Computed values

According to DFT-HSE06, RhPt8 (space group I4/mmm) (+1.5% uniaxial strain along [001]) has a density of states within about 0.2 eV of the Fermi level of 1.427 states/eV per atom, an energy relative to the unstrained cell of 0.825 meV/atom and a uniaxial stress, positive in tension of 1.451 GPa.
At the DFT-r2SCAN level, NbRu₂Zn (space group Fm3̄m) shows an interband ε2 (0.5 eV) of 88, an interband ε2 (0.75 eV) of 15, an interband ε2 (1 eV) of 5.9, an interband ε2 (1.25 eV) of 9.0, an interband ε2 (1.5 eV) of 17 and an interband ε2 (2 eV) of 26.
At the DFT-r2SCAN level, chalcopyrite CuBS₂ ((100) biaxial strain, ε_∥ = +2.25%, ε_⊥ = 0) shows a static dielectric constant of 9.4.
At the r²SCAN+rVV10 level, Tl₂Te₃ (space group C2/c) shows a distance to the next valence band of 0.01 eV.
At the r²SCAN+U level, Fe₆O₇F₅ (space group Pm) shows a volume of 10.9 Å³/atom.
According to DFT-r2SCAN, TiFe₂Zn (space group Fm3̄m) has a formation energy of -0.03 eV/atom.
At the DFT-r2SCAN level, CsCl-type HfRh shows a mean on site force constant (Hf) of 143 N/m and a mean on site force constant (Rh) of 50 N/m.
At the HSE06+SOC level, conduction electrons in NiPt₂Se₆ (space group C2/m) shows a Seebeck coefficient at 300 K (doping 1e+18 per cm³) of -190 μV/K, a Seebeck coefficient at 300 K (doping 1e+19 per cm³) of -302 μV/K, a Seebeck coefficient at 300 K (doping 1e+20 per cm³) of -186 μV/K and a Seebeck coefficient at 300 K (doping 1e+21 per cm³) of -58 μV/K.
At the DFT-r2SCAN level, TaNbSi3As (space group Cm) shows a lowest optical phonon at the zone centre (negative if imaginary) of 96.04 cm⁻¹.
According to r²SCAN+rVV10, C₁₀H₁₄Br₂ClN (space group P1̄) has an elastic constant (C24) of 4.0 GPa, an elastic constant (C25) of 0.8 GPa, an elastic constant (C26) of 4.3 GPa, an elastic constant (C34) of 3.5 GPa, an elastic constant (C35) of 0.2 GPa and an elastic constant (C36) of -0.9 GPa.
At the DFT-r2SCAN level, Hf₆Os₇Al₁₆ (space group Fm3̄m) shows a colour CIELAB (L*) of 76, a colour CIELAB (a*) of 2, a colour CIELAB (b*) of -2 and a colour CIELAB (C*) of 3.
According to optPBE-vdW, LaRuBN (space group P4/nmm) has a volume of 14.2 Å³/atom.
According to DFT-PBEsol, Ba₃SrNi₂Sb₂O₁₂ (space group P4̄m2) (lattice parameters set to Ba₃SrNi₂Bi₂O₁₂ values) (remark: doubtful: two programs disagree under PBEsol) has a reflectance at 589 nm of 29.07 %.
According to r²SCAN+rVV10 shifted to the HSE06 gap, WMo₂Te₄Se₂ (space group P3m1) has a refractive index at 589 nm (across c) of 4.76 and a refractive index at 589 nm (along c) of 3.74.
According to DFT-r2SCAN, CuAu₇Ga₂Sb₂ (space group I4/mmm) has an absorption of a small sphere in water (400 to 700 nm) of 16 μm²/μm³ and an absorption of a small sphere in water (700 to 1350 nm) of 1.9 μm²/μm³.
According to DFT-r2SCAN, SrGa₂Al₆ (space group P4/mmm) has a unscreened plasma energy of free electrons of 6.38 eV, a least unscreened plasma energy over polarisations of 3.70 eV, a lowest plasmon of 14.05 eV, a plasmonic quality −ε1/ε2 at 633 nm of 0.40, a sunlight absorbed by an opaque piece of 24 % and a daylight through a 10 nm film of 8 %.
According to DFT-r2SCAN, YSc₂MgAu₄ (space group R3̄m) has a nearest neighbours (Mg–Au) of 2.75 Å, a nearest neighbours (Sc–Au) of 2.86 Å and a nearest neighbours (Y–Au) of 3.04 Å.
According to HSE06+SOC, the junction between MgTe₀.₂₅Se₀.₇₅ and ZnTe grown on ZnTe(001) has an electron barrier from the first layer into the second of 0.256 eV, a hole barrier from the first layer into the second of -1.195 eV, a theoretical first layer's gap of 2.929 eV and a theoretical second layer's gap of 1.989 eV.
At the DFT-r2SCAN level, AgAuTeS3 (space group P21/m) shows an elastic constant (C46) of 7.7 GPa.
At the r²SCAN+rVV10 with HSE06 band edges level, orthorhombic Cu₂CdSiSe₄(110)/tetragonal GdVO₄(110) (remark: 4f levels left out) shows a valence offset (film less substrate) of 3.41 eV and a conduction offset (film less substrate) of 0.52 eV.
At the DFT-PBEsol level, ZrNiSi₃ (space group Cmmm) shows a density of states within about 0.2 eV of the Fermi level of 0.203 states/eV per atom, a shear modulus (Hill average) of 96.94 GPa, a Young's modulus (Hill average) of 241.6 GPa, a Poisson's ratio (Hill average) of 0.246, a longitudinal speed of sound in a polycrystal of 7.391 km/s and a transverse speed of sound in a polycrystal of 4.289 km/s.
According to DFT-r2SCAN, Mg2HgTe3 (space group I-4m2) has a formation energy of -0.76 eV/atom.
According to DFT-r2SCAN, Ti2Fe2Rh2InAl (space group P-4m2) has a permittivity at 633 nm (ε1) of 5.4 and a permittivity at 633 nm (ε2) of 19.
At the DFT-r2SCAN level, TiVNi (space group P4/nmm) shows a mean Bader charge (Ti) of 1.19 e, a mean Bader charge (V) of -0.24 e and a mean Bader charge (Ni) of -0.95 e.